First-principles data

1. Ba6RhN2Br3 (space group C2/m): HSE06 computed minimum direct band gap 1.94 eV, computed band gap with SOC 1.83 eV
2. Rb2SrCr2O8 (space group R-3m): r²SCAN shear modulus 17.4 GPa, elastic modulus 45.9 GPa, Poisson's ratio ν 0.32, density ρ 3.93 g/cc, bulk modulus under hydrostatic loading 42.5 GPa, universal anisotropy index A^U 0.43